DFT results

monoclinic Nb2Mo2Se5S (space group Pm)
functional: PET-OMat-S (machine-learned potential)
unit-cell volume: 195.9 Å³
number of formula units Z: 1

trigonal In4AsSe (space group P-3m1)
functional: r2SCAN+rVV10
unit-cell volume (Z = 1): 153.9 Å³

fluorite-type nickel disilicide
functional: LDA
unit-cell volume (12 atoms): 154.2 Å³
volume per atom: 12.85 Å³

Cr4Si3 (space group Pbcm)
functional: r2SCAN
unit-cell volume: 698.3 Å³
number of formula units Z: 8
volume per atom: 12.47 Å³

tetragonal CuBO2 (space group I-42d)
functional: r2SCAN
unit-cell volume: 128.3 Å³
number of formula units Z: 4
volume per atom: 8.020 Å³

monoclinic WMoSeTe3 (space group C2/m)
functional: rev-vdW-DF2
unit-cell volume: 583.4 Å³
number of formula units Z: 4
volume per atom: 24.31 Å³

monoclinic PbSi5Ge6 (space group C2)
functional: GFN1-xTB (tight binding)
unit-cell volume (24 atoms): 585.3 Å³
volume per atom: 24.39 Å³

tetragonal TiNb2N (space group P4/nmm)
functional: PET-OMat-S (machine-learned potential)
unit-cell volume: 114.7 Å³
number of atoms in the cell: 8